DFT results

[DFT-HSE06] Cs₂AgCl (R-3m): theoretical least direct gap = 2.36 eV
[DFT-HSE06] AgI-IV: theoretical least direct gap = 2.43 eV [lab value: AgI (wurtzite, P63mc): band gap 2.8 eV (300 K)]
[r2SCAN+rVV10] Li₂Mo₃N₂S₄ (Cm): theoretical least direct gap = 1.39 eV
[PBE0] ZnP₂O₆ (C2/c): theoretical least direct gap = 7.61 eV, density = 3.42 g/cm³, energy above competing phases = 10 meV/atom [lab value: ZnP2O6 (amorphous): density 2.88 g/cm³ (melt-quenched glass)]
[DFT-HSE06] CsICl (I4/mmm): theoretical least direct gap = 3.17 eV
[r2SCAN+rVV10] Rh₂S₃ (Pbcn): theoretical least direct gap = 0.47 eV [lab value: band gap 0.8 eV (orthorhombic, thermal gap)]
[DFT-HSE06] ZnBe(CN₂)₂ (C222): theoretical least direct gap = 5.08 eV
[DFT-r2SCAN] MnZrF₆ (P6₃/mmc): theoretical least direct gap = 4.22 eV
[DFT-r2SCAN] Mg₄VO₅ (R-3m): theoretical least direct gap = 2.24 eV
[DFT-HSE06] RbCdBr3 (Pnma): theoretical least direct gap = 4.20 eV
[DFT-HSE06] RbNaNb2O6 (R3m): theoretical least direct gap = 3.83 eV
[DFT-HSE06] Cs₂CdBr₂Cl₂ (P2₁/m): theoretical least direct gap = 5.01 eV
[DFT-r2SCAN] LuScAl₂O₆ (Pmn2₁): theoretical least direct gap = 5.52 eV
[HSEsol] Tl2SiSe3 (P-1): theoretical least direct gap = 2.17 eV, density = 6.57 g/cm³, energy above competing phases = -8 meV/atom [lab value: density 6.49 g/cm³ (triclinic, X-ray density)]
[DFT-HSE06] ZrWMoO₈ (P3m1): theoretical least direct gap = 4.80 eV
[DFT-HSE06] LiCuCO₃ (Cmcm): theoretical least direct gap = 2.71 eV
[DFT-r2SCAN] Cs₃VO(CO₃)(O₂)₂ (Cm): theoretical least direct gap = 2.74 eV
[r2SCAN+U] MnPd₂F₆ (Pbcn): theoretical least direct gap = 1.48 eV
[DFT-r2SCAN] KLaTc₂O₆ (Fm-3m): theoretical least direct gap = 1.62 eV
[r2SCAN+rVV10] HgGa2O4 (Fd-3m): theoretical least direct gap = 1.19 eV
[DFT-HSE06] Na₄Ti₄SnO₁₂ (P3): theoretical least direct gap = 4.34 eV
[DFT-HSE06] Cs2Mo6Te3S3 (P-62m): theoretical least direct gap = 0.08 eV
[DFT-HSE06] NbTeCl₃ (C2): theoretical least direct gap = 1.87 eV
[r2SCAN+rVV10] Mg(ClO4)2 (R-3): theoretical least direct gap = 6.91 eV